compound	space group	system	method	result
Co2Ge3S8	No. 81	-	HSE06	calculated min. direct gap 2.75 eV
Sc7Ir2S2	Imm2	-	r2SCAN	average Bader charge of Sc 1.40 e; average Bader charge of Ir -3.22 e; average Bader charge of S -1.68 e
NbWMo4	No. 12	-	r2SCAN	elastic tensor component C11 454 GPa; elastic tensor component C12 159 GPa; elastic tensor component C13 178 GPa; elastic tensor component C22 472 GPa; elastic tensor component C23 159 GPa; elastic tensor component C33 453 GPa
Lu2MnTiO6	No. 14	-	HSE06	size of the largest magnetic moment inside any manganese atomic sphere 4.16 Bohr magnetons
Fe2Pt6Au	No. 12	-	r2SCAN	magnetic moment on the iron atom 3.49 Bohr magnetons; magnetic moment on the gold atom 0.07 Bohr magnetons
Fe2CoAlC	P4/mmm	-	OFR2	net magnetization 0.4 Bohr magnetons per atom
Ir3Zn	No. 44	(010) face	r2SCAN	E_surf 2.2 J/m2
ScY2AlO6	No. 12	-	HSE06	conduction-band effective mass 0.86 m₀
Ba3LaTl4	No. 123	(103) face	r2SCAN	E_vac − EF 2.8 eV
LuTiSbO6	No. 149	-	r2SCAN	phononic thermal conductivity κph parallel to the crystallographic a axis at 300 K from the BTE at the r2SCAN level 9.10 W/(m·K); phonon thermal conductivity along b at 300 K from r²SCAN Boltzmann transport calculations 9.10 W/(m·K); κL,c(300 K) from DFT (r2SCAN) + phonon BTE 8.04 W/(m·K); MFP below which phonons contribute 50% of κ_lat at 300 K (r²SCAN, BTE) 55.8 nm; average lattice thermal conductivity κL at 300 K without isotope scattering (Boltzmann transport equation, r2SCAN) 8.77 W/(m·K); four-phonon (4ph) share of scattering among the phonons responsible for heat transport at 300 K from the Peierls–Boltzmann equation in r2SCAN 4.2 %
AuCu5	No. 189	using the AuZn5 cell parameters	PBEsol	softest optical mode frequency at q = 0 (negative if unstable) 71.54 cm^-1
Sc4AsTe4	No. 12	-	r2SCAN+rVV10	product of resistivity and electron mean free path along the least favourable axis 52.9 ×10⁻¹⁶ Ω m²
MgTaOsAl	No. 216	-	r2SCAN	mean atomic volume 15 A^3/atom
Sr2YLaIr	P4/mmm	-	PET-MAD-S 1.6 (machine-learned potential)	mean atomic volume 39 A^3/atom
NiFeTe2	P-4m2	-	r2SCAN+rVV10	electric field gradient (EFG) Vzz at nickel nuclei 2.68 ×10²¹ V/m²; EFG asymmetry parameter η at the Ni site 0.00; magnitude of CQ(Ni) 10.5 MHz; max. NQR freq. (Ni) 5.24 MHz; electric field gradient (EFG) Vzz at iron nuclei -1.05 ×10²¹ V/m²; EFG asymmetry parameter η at the Fe site 0.00
AgCuIn2Te4	I-42m	-	r2SCAN+rVV10	n-type DOS effective mass 0.046 m₀; effective DOS Nc (T = 300 K) 2.5e+17 per cm³; ΔE to next CB 1.52 eV; hole effective mass 0.48 m₀; valence-band density-of-states effective mass 1.1 m₀; Nv at 300 K 2.8e+19 per cm³